Calculated properties

| Compound | Space group | System | Method | Remark | Magnetic moment [μB per atom] |
|---|---|---|---|---|---|
| IrH7F12 | C2/m | - | r2SCAN+rVV10 | - | 0.0 |
| Sc5In2Sb | I4/mcm | - | DFT-r2SCAN | - | 0.3 |
| TaFeAs | P-62m | - | DFT-r2SCAN | doubtful: it relaxed to a cell whose proportions differ from the given one's by over 8% | 0.8 |
| Ra2Cu3O4Br2 | I4/mmm | - | DFT-r2SCAN | - | 0.1 |
| Cu4MnTe4 | I-42m | (001) surface, thickness t = 11.8 Å | DFT-PBEsol | - | 0.4 |
| Ag2Cu2F7 | Fd-3m | - | DFT-r2SCAN | - | 0.3 |
| manganese aluminate spinel | Fd-3m | - | DFT-r2SCAN | in its own antiferromagnetic order | 0.0 |
| Cr4GeSiC2 | P-6m2 | - | DFT-r2SCAN | - | 0.2 |
| Cu2NiInS4 | I-42m | - | DFT-r2SCAN | - | 0.0 |
| RbPtAg | Aem2 | - | r2SCAN+rVV10 | - | 0.0 |
| Li4MgReO6 | C2 | - | DFT-r2SCAN | - | 0.0 |
| Co2VSe4 | Cm | - | DFT-r2SCAN | - | 0.4 |
| AgMg2InS4 | Pmn21 | - | DFT-r2SCAN | - | 0.0 |
| FeIr | R-3m | - | DFT-r2SCAN | - | 0.0 |
| NiAl2S4 | C2/m | - | DFT-r2SCAN | - | 0.0 |
| Gd5As2O10Cl | C2/m | - | DFT-r2SCAN | - | 0.0 |
| Li4Ge3 | C2/m | - | DFT-r2SCAN | - | 0.0 |
| molybdenum triselenide (MoSe3) | P1 | - | r2SCAN+rVV10 | - | 0.0 |
| MgAlVO4 | Cmcm | - | DFT-r2SCAN | - | 0.0 |
| Rb3Hg2MnCl9 | P-3m1 | - | r2SCAN+U+rVV10 | - | 0.0 |
| beryllium silicon nitride (BeSiN2) | Pmc21 | - | r2SCAN+rVV10 | - | 0.0 |
| MnRuGa6 | Cmmm | - | DFT-r2SCAN | - | 0.0 |
| Sn5As6 | R-3m | - | DFT-r2SCAN | - | 0.0 |
| Pd2Ag2Zn | I4/mmm | - | DFT-r2SCAN | - | 0.0 |
| blue vitriol (CuSO4·5H2O) | - | - | vdW-DF-cx | - | 0.0 |
| Y3Rh2Sb3 | I4/mmm | - | DFT-r2SCAN | - | 0.0 |
| CoPa6Cl15 | Im-3m | - | r2SCAN+U+rVV10 | - | 0.1 |
| RbNpV2O8 | C2/m | - | DFT-r2SCAN | - | 0.2 |
| Rh5Cu | Cm | - | DFT-r2SCAN | - | 0.3 |
| V5W2Mo | I4/mmm | - | DFT-r2SCAN | - | 0.0 |
| Sr4Mn3O8Cl2 | I4/mmm | - | r2SCAN+U+rVV10 | - | 0.0 |
| Co2Se2BrCl | Pmm2 | - | r2SCAN+rVV10 | - | 0.0 |